Formula, Space group, Method, Result
cadmium lead zinc oxide CdPb3Zn2O6, Cmm2, rev-vdW-DF2, volume of the conventional unit cell 419.3 Å³; number of formula units Z 2
intermetallic CrFe2Co2Ni7, P-4m2, GGA-PBEsol, volume of the conventional unit cell 127.4 Å³; number of formula units Z 1; volume per atom 10.61 Å³